At the r²SCAN+rVV10 level, monoclinic C6H8Cl2N2O2Zn (Pc, no. 7) shows a unit cell volume (42 atoms) of 479.2 Å³. At the PET-OMAD-S (machine-learned potential) level, tetragonal BaS4Sr3 (P4/mmm, no. 123) shows a volume of the conventional unit cell of 224.5 Å³ and a number of formula units Z of 1. According to PBEsol, orthorhombic Ag4AuSn (Amm2, no. 38) has a unit cell volume of 213.8 Å³ and a number of atoms in the cell of 12. According to LDA, rhombohedral La (R-3m, no. 166) has a cell volume V (hexagonal axes) of 481.6 Å³ and a number of atoms in the cell of 15. According to SevenNet-0+D3(BJ) (machine-learned potential), triclinic BGaIn2NP3 (P1, no. 1) has a volume of the unit cell of 139.5 Å³ and a number of formula units Z of 1. According to PBEsol, HfZrO4 (C2/m) has a volume of the unit cell of 335.7 Å³ and a number of atoms in the cell of 24. According to r²SCAN, orthorhombic SbSeZr (Immm, no. 71) has a volume of the conventional unit cell of 283.1 Å³ and a number of atoms in the cell of 12. According to r²SCAN, CrAl5 (P6322) has a conventional cell volume of 178.8 Å³, a number of formula units Z of 2 and a volume per atom of 14.90 Å³. At the rVV10 level, trigonal Al2Ge2Te5 (P-3m1, no. 164) shows a unit cell volume of 255.1 Å³, a number of atoms in the cell of 9 and a volume per atom of 28.34 Å³. According to SevenNet-0+D3(BJ) (machine-learned potential), orthorhombic Cs3RbSe2 (Fmmm, no. 69) has a volume of the conventional unit cell of 2291 Å³ and a number of formula units Z of 8. According to r²SCAN+rVV10, C6H2Br2ClF (P21/c) has a volume of the unit cell (48 atoms) of 726.2 Å³. According to LDA, Mg2Cd3O5 (Imm2) has a unit cell volume of 280.1 Å³, a number of formula units Z of 2 and a volume per atom of 14.01 Å³. At the r²SCAN level, monoclinic AgBa11Lu23O48Sr (Pm, no. 6) shows a conventional cell volume (84 atoms) of 1252 Å³. At the EAM (force field) level, Fe5PtPdNi (Amm2) shows a cell volume V of 194.9 Å³ and a number of atoms in the cell of 16. At the PBE level, rhombohedral FePd (R-3m, no. 166) shows a unit cell volume (hexagonal axes) of 83.37 Å³ and a number of atoms in the cell of 6. At the r²SCAN level, orthorhombic MoTa (Cmmm, no. 65) shows a unit cell volume of 66.73 Å³ and a number of atoms in the cell of 4. According to r²SCAN, LiLaS2 (I41/amd) has a cell volume (16 atoms) of 381.2 Å³. At the r²SCAN+U level, ErCuO2 (P63/mmc) shows a cell volume of 118.8 Å³ and a number of atoms in the cell of 8. At the HSE06 level, orthorhombic CaMg3Te4 (Pmn21, no. 31) shows a unit-cell volume (Z = 2) of 579.8 Å³. According to r²SCAN, tetragonal B2BeS4 (I-4, no. 82) has a volume of the conventional unit cell of 198.0 Å³ and a number of atoms in the cell of 14. At the PBEsol level, ZrTiSi2 (Pmc21) shows a conventional cell volume of 128.0 Å³, a number of formula units Z of 2 and a volume per atom of 16.00 Å³. According to r²SCAN, trigonal BiCo2O6 (P-31m, no. 162) has a volume of the conventional unit cell (9 atoms) of 94.74 Å³ and a volume per atom of 10.53 Å³. At the PET-OMAD-S (machine-learned potential) level, tetragonal H8Li3N4Tl (I-4, no. 82) shows a conventional cell volume of 332.2 Å³, a number of atoms in the cell of 32 and a volume per atom of 10.38 Å³. At the r²SCAN+D3(BJ) level, monoclinic N2O2S3 (C2/c, no. 15) shows a cell volume of 473.2 Å³ and a number of atoms in the cell of 28.